DFT results

Zr2TaAl intermetallic (space group P4/mmm) was studied in r2SCAN, where its plasma frequency equals 4.26 eV, its rms Fermi velocity equals 3.66 ×10⁵ m/s, its resistivity times mean free path equals 10.6 ×10⁻¹⁶ Ω m², its lowest plasma frequency equals 2.62 eV, its highest plasma frequency equals 4.88 eV and its resistivity times mean free path along best axis equals 8.25 ×10⁻¹⁶ Ω m².
Tb2OsB6 (terbium osmium boride) (space group Pbam) was studied in r2SCAN, where its plasma frequency equals 1.62 eV, its rms Fermi velocity equals 3.92 ×10⁵ m/s, its resistivity times mean free path equals 79.1 ×10⁻¹⁶ Ω m², its lowest plasma frequency equals 1.14 eV, its highest plasma frequency equals 1.83 eV and its resistivity times mean free path along best axis equals 65.8 ×10⁻¹⁶ Ω m².
ZrAuZn2 intermetallic (space group F-43m) was studied in r2SCAN, where its plasma frequency equals 5.23 eV, its rms Fermi velocity equals 7.57 ×10⁵ m/s and its resistivity times mean free path equals 13.6 ×10⁻¹⁶ Ω m².
Within r2SCAN, Y2AgSn3 intermetallic (space group Fmmm) is found to have a plasma frequency of 3.39 eV, a rms Fermi velocity of 5.65 ×10⁵ m/s, a resistivity times mean free path of 25.7 ×10⁻¹⁶ Ω m², a lowest plasma frequency of 3.01 eV, a highest plasma frequency of 3.95 eV and a resistivity times mean free path along best axis of 19.5 ×10⁻¹⁶ Ω m².
Within r2SCAN, MgAg3Al3 intermetallic (space group R-3) is found to have a plasma frequency of 5.44 eV, a rms Fermi velocity of 9.31 ×10⁵ m/s, a resistivity times mean free path of 16.4 ×10⁻¹⁶ Ω m², a lowest plasma frequency of 5.25 eV, a highest plasma frequency of 5.81 eV and a resistivity times mean free path along best axis of 14.3 ×10⁻¹⁶ Ω m².
Y2Zn15Al2 (space group R-3m) was studied in r2SCAN, where its plasma frequency equals 4.17 eV, its rms Fermi velocity equals 7.57 ×10⁵ m/s, its resistivity times mean free path equals 22.7 ×10⁻¹⁶ Ω m², its lowest plasma frequency equals 3.96 eV, its highest plasma frequency equals 4.55 eV and its resistivity times mean free path along best axis equals 19.8 ×10⁻¹⁶ Ω m².
Within r2SCAN, Zr2Ni2IrPtAl2 (space group P-4m2) is found to have a plasma frequency of 2.62 eV, a rms Fermi velocity of 3.48 ×10⁵ m/s, a resistivity times mean free path of 26.7 ×10⁻¹⁶ Ω m², a lowest plasma frequency of 1.20 eV, a highest plasma frequency of 4.20 eV and a resistivity times mean free path along best axis of 11.2 ×10⁻¹⁶ Ω m².
Within r2SCAN, CaLaPt2As2 (space group P-3m1) is found to have a plasma frequency of 3.74 eV, a rms Fermi velocity of 7.45 ×10⁵ m/s, a resistivity times mean free path of 26.9 ×10⁻¹⁶ Ω m², a lowest plasma frequency of 0.79 eV, a highest plasma frequency of 4.55 eV and a resistivity times mean free path along best axis of 18.2 ×10⁻¹⁶ Ω m².
LaAu2Ge (lanthanum gold germanide) (space group P63/mmc) was studied in r2SCAN, where its plasma frequency equals 4.44 eV, its rms Fermi velocity equals 5.70 ×10⁵ m/s, its resistivity times mean free path equals 15.5 ×10⁻¹⁶ Ω m², its lowest plasma frequency equals 2.97 eV, its highest plasma frequency equals 5.02 eV and its resistivity times mean free path along best axis equals 12.5 ×10⁻¹⁶ Ω m².
Within r2SCAN, La2AgIn8 intermetallic (space group P4/mmm) is found to have a plasma frequency of 4.51 eV, a rms Fermi velocity of 7.16 ×10⁵ m/s, a resistivity times mean free path of 18.4 ×10⁻¹⁶ Ω m², a lowest plasma frequency of 3.58 eV, a highest plasma frequency of 4.91 eV and a resistivity times mean free path along best axis of 16.0 ×10⁻¹⁶ Ω m².
Within r2SCAN, Y2Sc2BCl5 (space group C2/m) is found to have a plasma frequency of 2.16 eV, a rms Fermi velocity of 3.37 ×10⁵ m/s, a resistivity times mean free path of 37.3 ×10⁻¹⁶ Ω m², a lowest plasma frequency of 0.84 eV, a highest plasma frequency of 3.49 eV and a resistivity times mean free path along best axis of 14.5 ×10⁻¹⁶ Ω m².
Within r2SCAN, Ca2LaAg2Sn2 intermetallic (space group R-3m) is found to have a plasma frequency of 2.32 eV, a rms Fermi velocity of 3.91 ×10⁵ m/s, a resistivity times mean free path of 37.1 ×10⁻¹⁶ Ω m², a lowest plasma frequency of 2.15 eV, a highest plasma frequency of 2.63 eV and a resistivity times mean free path along best axis of 30.2 ×10⁻¹⁶ Ω m².